{"compound": "monoclinic InGeS3", "space_group": "C2/m", "system": "conduction-band electrons", "method": "HSE06 + SOC", "thermoelectric power at 900 K and a carrier density of 1e+18 cm⁻³ [μV/K]": -606, "thermoelectric power at 900 K and a carrier density of 1e+19 cm⁻³ [μV/K]": -409, "thermoelectric power at 900 K and a carrier density of 1e+20 cm⁻³ [μV/K]": -220, "thermoelectric power at 900 K and a carrier density of 1e+21 cm⁻³ [μV/K]": -68}
{"compound": "Sr3GeO", "space_group": "Pnma", "method": "r²SCAN+rVV10", "lattice thermal conductivity κ_a at 300 K from r2SCAN BTE calculations [W/m·K]": 1.96, "κ_ph(300 K) parallel to b from the Peierls–Boltzmann equation at the r²SCAN level [W/m·K]": 1.95, "phonon thermal conductivity along the c axis at 300 K from r2SCAN Boltzmann transport calculations [W/m·K]": 2.08, "phonon mean free path at 50% cumulative lattice thermal conductivity at 300 K (BTE, r2SCAN) [nm]": 6.6, "lattice contribution to the thermal conductivity at 300 K (directional average, single isotope per element, r2SCAN + BTE) [W/m·K]": 2.01, "four-phonon scattering rate of heat-carrying phonons normalized to their total rate at 300 K (Boltzmann equation, r2SCAN functional) [%]": 13.4}
{"compound": "rhombohedral rubidium potassium calcium chloride Rb3KCaCl6", "space_group": "R-3c", "method": "r²SCAN+rVV10", "E_hull [meV per atom]": 0.0, "cohesive energy per atom [eV atom⁻¹]": 3.69, "mass density [g/cm³]": 2.67}
{"compound": "Ti5MoC6", "space_group": "C2/m", "system": "(010) surface, ending in Ti2C2 over TiMoC2", "method": "DFT-r2SCAN", "work function [eV]": 3.49}
{"compound": "orthorhombic La-Mg-Rh compound LaMg4Rh(001) slab", "space_group": "Pmma", "system": "terminated by La over 2 Mg", "method": "DFT-r2SCAN", "work function [eV]": 2.74}
{"compound": "monoclinic Cr2Ag2SbS6", "space_group": "C2/m", "method": "r²SCAN and HSE06", "wavenumber of the most intense infrared band [cm^-1]": 309, "I_IR of the strongest band [km/mol]": 585, "total intensity of the IR-active modes [km/mol]": 2528, "maximum polar-mode LO frequency ω_LO [cm^-1]": 398}
{"compound": "trigonal vanadium molybdenum gallium carbide V3MoGa2C2", "space_group": "P3m1", "method": "DFT-r2SCAN", "incompressibility [GPa]": 193}
{"compound": "Hg4Se3Te", "space_group": "R3m", "method": "PET-OMat-S (machine-learned potential)", "volume [Å³/atom]": 32.3}
{"compound": "monoclinic Pt2TiSe5Te", "space_group": "Cm", "system": "at 1.5 GPa", "method": "r²SCAN+D3(BJ)", "largest Te–ligand distance in the first coordination shell [Å]": 2.875, "dilatation ΔV/V [%]": -4.035}
{"compound": "trigonal BaMg2SbBi", "space_group": "P3m1", "method": "DFT-PBEsol", "incompressibility [GPa]": 38}
{"compound": "orthorhombic TlPO4", "space_group": "Cmcm", "system": "at 300 kelvin", "method": "DFT-r2SCAN", "κ_ph [W/m·K]": 3.0, "lattice thermal conductivity without isotope scattering [W/m·K]": 3.0, "lattice thermal conductivity at a grain size of 100 nm [W/m·K]": 2.4, "lattice thermal diffusivity [mm²/s]": 1.4, "C_V per unit volume [MJ/(m³ K)]": 2.17, "heat-capacity-weighted phonon–phonon linewidth in per cent of frequency": 3.4}
{"compound": "rhombohedral rubidium lithium beryllium bromide RbLiBe2Br6", "space_group": "R-3", "method": "r²SCAN+rVV10", "splitting of the top two valence bands [eV]": 0.00}
{"compound": "C8H7N3O2", "space_group": "P-1", "method": "r²SCAN+rVV10 shifted to the HSE06 gap", "refractive index at 589 nm for light polarized at 33° to b": 1.50, "refractive index at 589 nm in a direction 36° from the a axis": 1.87, "principal refractive index at 589 nm (axis inclined 40° to c)": 2.19}
{"compound": "PbGe2Si2", "space_group": "Imm2", "method": "DFT-PBEsol", "electronic density of states near the Fermi level (within about 0.2 eV) [states/eV per atom]": 0.089, "G_H [GPa]": 34.52, "Hill-averaged Young's modulus [GPa]": 87.25, "ν (Hill average)": 0.264, "longitudinal wave speed c_L in a polycrystal [km/s]": 4.417, "shear sound speed (polycrystalline) [km/s]": 2.502}
{"compound": "monoclinic zirconium titanium selenide ZrTiSe4", "space_group": "C2/m", "system": "neutral antisite Ti on the Zr sublattice, supercell of 36 atoms", "method": "rVV10", "electronic density of states near the Fermi level (within about 0.4 eV) [states/eV per atom]": 0.326}
{"compound": "Li6CuB4O10", "space_group": "P1", "method": "DFT-r2SCAN", "effective density of states for holes at T = 300 K [cm⁻³]": 1.3e+21, "splitting between the top valence band and the next same-spin band [eV]": 0.72, "energy distance to the opposite-spin VBM [eV]": 0.51}